Computed values

Formula  Space group  Case  Method  Remark  Result
Zr6CoGe2  P-62m  -  r2SCAN  -  V_zz(Co) 8.29 ×10²¹ V/m²; EFG asymmetry parameter η at the Co site 0.00; magnitude of the Co quadrupole coupling constant 84.2 MHz; highest Co NQR frequency 18.1 MHz; V_zz(Ge) 5.20 ×10²¹ V/m²; EFG asymmetry parameter η at the Ge site 0.00
C12H15N3S2  Cc  -  r²SCAN+rVV10  -  V/N 9.6 A^3/atom
Ti2Ru3Al  Cmmm  -  PBEsol  -  mean density of states in a window of roughly ±0.2 eV centred on E_F 0.479 states/eV per atom; ħω_p (directional average) 4.466 eV; ⟨ρλ⟩ (orientational average) 12.29 10⁻¹⁶ Ω m²
VCr3B2  Fmm2  -  PET-OMat-S (machine-learned potential)  doubtful: the cell and its end members may not have kept one structure  energy relative to the composition-weighted average of Cr2B and V2B in their I4/mcm forms -7.991 meV atom⁻¹
YSc3O6  P2_1/m  fluorine incorporated on the oxygen sublattice, Wyck. 2e, frac. coords [0.12, 0.25, 0.96]  r²SCAN with HSE06 band edges  -  ε(+1/0) − E_v 4.23 eV; E_c − ε(+1/0) 0.04 eV
a-Si0.49C0.14N0.2H0.17 (2.000 g/cm3)  -  -  r²SCAN with HSE06's shift  a learned potential made the glass; this method failed a lab check: refractive index  refractive index at a wavelength of 633 nm 2.493
SrIr2Ge2  I4/mmm  -  r2SCAN  -  plasma energy ħω_p along a 3.4 eV; c-axis plasma frequency 5.0 eV
LuTaS4  P2/m  -  HSE06+D3  -  V/N 22.9 A^3/atom
Rb2Na2GeS4  C2/c  -  r²SCAN+rVV10  -  V_zz(Ge) -1.93 ×10²¹ V/m²; EFG asymmetry parameter η at the Ge site 0.63; magnitude of the Ge quadrupole coupling constant 9.14 MHz; highest Ge NQR frequency 1.47 MHz
MgPt2In  P4/mmm  -  HSE06  -  bulk elastic modulus 153 GPa
Fr2Pt3O8  C2/m  -  r2SCAN  -  size of the spin moment per platinum atom with spin-orbit interaction included 0.20 μB
Ba2Mn3(SeO3)6  P2_1/c  -  r²SCAN+U  -  bulk elastic modulus 48 GPa
CuZnHgBSe4  I-4  [100] axis strained uniaxially by +0.5%  r2SCAN  -  average electron effective mass 0.09 m₀
CaY2ScAs4  P2/m  -  r2SCAN  metallic, and in good metals electrons carry most of the heat  bulk modulus divided by modulus of rigidity 1.87; longitudinal sound velocity 5.09 km s⁻¹; shear-wave speed c_s 2.84 km s⁻¹; average speed of sound 3.17 km s⁻¹; Θ_D 327 K; minimum lattice thermal conductivity 0.72 W/(m K)
alpha-GeTe  R3m  Nb on Ge's site  r²SCAN+rVV10 with HSE06 band edges  -  ε(+2/+1) − E_v 0.02 eV; E_c − ε(+2/+1) 0.71 eV; ε(+1/0) − E_v 0.19 eV; E_c − ε(+1/0) 0.54 eV
ordered Ta2.5Nb0.5Sn  P-4m2  -  r2SCAN  -  electron occupation of the 5p subshell per tin atom 3.0; tin 5p band centre (filled states only, Fermi level at zero) -3.51 eV